## Ga2AlIn4P7 [Imm2]
PET-OMat-S (machine-learned potential) results
conventional cell volume (Z = 2): 668.3 Å³

## anti-K2NiF4-type Ca₄P₂O
PBEsol+D3(BJ) results
conventional cell volume: 285.6 Å³
number of formula units Z: 2
volume per atom: 20.40 Å³

## orthorhombic UCsTe₆ [No. 62]
r2SCAN+rVV10 results
conventional cell volume (64 atoms): 2363 Å³

## monoclinic Ga₃Cd₃Sb₃SeS₂ [No. 8]
DFT-HSE06 results
conventional cell volume (Z = 2): 667.7 Å³

## c-boron arsenide
WC results
conventional cell volume (Z = 4): 109.0 Å³
volume per atom: 13.62 Å³

## rhombohedral VGa₃O₇ [No. 160]
GFN1-xTB (tight binding) results
conventional cell volume (hexagonal axes): 392.0 Å³
number of atoms in the cell: 33

## Pd8Au2Te [Immm]
DFT-r2SCAN results
conventional cell volume: 368.5 Å³
number of atoms in the cell: 22

## tetragonal AgCuSr₂ [No. 123]
HISS results
conventional cell volume (Z = 1): 120.8 Å³
volume per atom: 30.19 Å³

## trigonal Mg₂BaP₂ [No. 164]
DFT-PBEsol results
conventional cell volume (5 atoms): 122.5 Å³

## orthorhombic Sn₂AlGaNi₄ [No. 47]
DFT-HSE06 results
conventional cell volume: 109.1 Å³
number of formula units Z: 1

## AgHg2LaBi2 [P-3m1]
vdW-DF-C09 results
conventional cell volume (6 atoms): 151.3 Å³

## monoclinic LuMoP₃O₁₂ [No. 14]
DFT-r2SCAN results
conventional cell volume: 956.8 Å³
number of atoms in the cell: 68

## monoclinic thallium gallium diselenide [No. 15]
PBE+D3 results
remark: D3 may have made this false; it relaxed far from the starting structure
conventional cell volume: 1830 Å³
number of atoms in the cell: 64

## tetragonal Nb₈Ta₄Hf₂Sc [No. 87]
DFT-r2SCAN results
conventional cell volume (30 atoms): 564.3 Å³

## Rb2Cu2TeSe [Amm2]
DFT (LDA) results
conventional cell volume: 388.9 Å³
number of atoms in the cell: 12
volume per atom: 32.41 Å³

## frankdicksonite (barium fluoride)
HISS results
conventional cell volume (12 atoms): 237.2 Å³

## triclinic Ag₈Al₇O₁₆As [No. 1]
r2SCANh results
conventional cell volume (Z = 1): 405.8 Å³

## orthorhombic ordered W₀.₅Mo₀.₅Si₂ [No. 65]
DFT-r2SCAN results
conventional cell volume (12 atoms): 160.9 Å³

## ZrMoN2 [P-6m2]
DFT-PBEsol results
conventional cell volume (Z = 1): 43.56 Å³
volume per atom: 10.89 Å³

## monoclinic Sr₄Se₂BrCl₃ [No. 8]
optB88-vdW results
conventional cell volume (20 atoms): 614.8 Å³

## monoclinic Zn₂Cd₃S₃Se₂ [No. 8]
PET-OMAD-S (machine-learned potential) results
conventional cell volume: 472.0 Å³
number of formula units Z: 2
volume per atom: 23.60 Å³

## orthorhombic Zn₂MgO₃ [No. 36]
DFT-PBEsol results
conventional cell volume (24 atoms): 283.5 Å³

## tetragonal Cu₃LaSi [No. 107]
DFT-r2SCAN results
conventional cell volume (Z = 2): 170.9 Å³

## monoclinic Ta₃Zr₅C₄ [No. 8]
DFT-PBEsol results
conventional cell volume: 371.2 Å³
number of formula units Z: 2